Calculations on Ni3CaSe4 (Cmcm) with DFT (r2SCAN) yield a cell volume V (Z = 20) of 2958 Å³.

Calculations on Ba2AuCu (R3m) with r²SCAN+D4 yield a cell volume V (hexagonal axes) of 453.3 Å³ and a number of formula units Z of 3.

With DFT (r2SCAN), we obtain for W3Ta2CN4 (P3m1) a cell volume V of 104.5 Å³ and a number of formula units Z of 1.

Calculations on SnCdAg2Br6 (R3) with vdW-DF3-opt1 yield a cell volume V (hexagonal axes, Z = 3) of 850.7 Å³.